{"compound": "SrTaF7", "space_group": "P21/m", "method": "r²SCAN", "lattice vibrational free energy at 50 K [meV per atom]": 53, "lattice vibrational free energy at 100 K [meV per atom]": 51, "lattice vibrational free energy at 200 K [meV per atom]": 37, "lattice vibrational free energy at 298 K [meV per atom]": 16, "lattice vibrational free energy at 600 K [meV per atom]": -89, "lattice vibrational free energy at 1000 K [meV per atom]": -285}
{"compound": "ordered Ba₀.₂₅Sr₀.₇₅S", "space_group": "P4/mmm, #123", "method": "r2SCAN+rVV10", "lattice vibrational free energy at 50 K [meV per atom]": 28, "lattice vibrational free energy at 100 K [meV per atom]": 24, "lattice vibrational free energy at 200 K [meV per atom]": 3, "lattice vibrational free energy at 298 K [meV per atom]": -28, "lattice vibrational free energy at 600 K [meV per atom]": -168, "lattice vibrational free energy at 1000 K [meV per atom]": -413}